Simulation summary

formula	space group	theory	result
BiSbS2Cl2	Pmc21	r2SCAN+D4	total magnetic moment 0.00 μB per formula unit
Ba3ZrNb2O9	P-3m1	r2SCAN	net moment per formula unit 0.47 μB